monoclinic MgCdSe2 (space group No. 8) | PBEsol | bulk modulus K: 50 GPa
Mg2In2Se4S (space group P-3m1) | r2SCAN+rVV10 | Vzz(Mg): 0.29 ×10²¹ V/m² | η of the EFG at Mg: 0.00 | magnitude of the Mg quadrupole coupling constant: 1.39 MHz | maximum magnesium nuclear quadrupole resonance (NQR) frequency: 0.417 MHz | Vzz(In): -10.5 ×10²¹ V/m² | η of the EFG at In: 0.00
Ba2SrSnO (space group Imma) | r2SCAN+rVV10 | mean Bader charge on barium atoms: 1.20 e | mean Bader charge on strontium atoms: 1.35 e | mean Bader charge on tin atoms: -2.24 e | mean Bader charge on oxygen atoms: -1.51 e
Hf2Cr3Ir (space group P63/mmc) | r2SCAN | total DOS at the Fermi energy calculated with SOC: 0.70 per eV per atom | E_coh (SOC): 5.13 eV per atom
Mn2Rh4Ir3 (space group C2/m) | r2SCAN | mean Bader charge on manganese atoms: 0.94 e | mean Bader charge on rhodium atoms: -0.18 e | mean Bader charge on iridium atoms: -0.39 e
ZnInAlSe4 (space group I-4), at 600 K | r2SCAN+rVV10 | κ_lat (a axis): 2.8 W/m·K | lattice contribution to the b-axis thermal conductivity: 2.8 W/m·K | lattice thermal conductivity κl in the c direction: 3.4 W/m·K
Cs2AuF4 (space group P4/mmm) | r2SCAN | heat of formation: -2.2 eV per atom
monoclinic HfO2 (space group P21/c), Si on Hf's site next to Ti on Hf's site | HSE06 | binding energy (positive means attraction) for (Si_{Hf}–Ti_{Hf})^{+} from Si_{Hf}^{+} + Ti_{Hf}^{0}: 0.41 eV | binding energy (positive means attraction) for (Si_{Hf}–Ti_{Hf})^{0} from Si_{Hf}^{0} + Ti_{Hf}^{0}: 0.30 eV | binding energy (positive means attraction) for (Si_{Hf}–Ti_{Hf})^{-} from Si_{Hf}^{0} + Ti_{Hf}^{-}: 0.36 eV | binding energy (positive means attraction) for (Si_{Hf}–Ti_{Hf})^{2-} from Si_{Hf}^{-} + Ti_{Hf}^{-}: 0.18 eV
rhombohedral RbBiS2 (space group No. 160) | PBEsol on HSE06 bands + spin-orbit coupling | orientation-averaged electron mobility at 300 K: 58.10 cm²/(V s) | μn (⊥ c, T = 300 K): 76.94 cm²/(V s) | c-axis electron mobility μn (300 K): 20.43 cm²/(V s)
orthorhombic MgZnTe2 (space group No. 31), calculated at 300 K | r2SCAN+rVV10 | κ_lat (a axis): 12 W/m·K | lattice contribution to the b-axis thermal conductivity: 10 W/m·K | lattice thermal conductivity κl in the c direction: 10 W/m·K
Ba2SrGe2 (space group P4/mbm) | r2SCAN | magnetic moment per atom: 0.0 μB per atom
2H-niobium ditelluride | r2SCAN+rVV10 (remark: metallic, and in good metals electrons carry most of the heat) | Pugh's ductility index (B/G): 1.54 | longitudinal acoustic velocity: 2.98 km s⁻¹ | κ_min: 0.40 W/m·K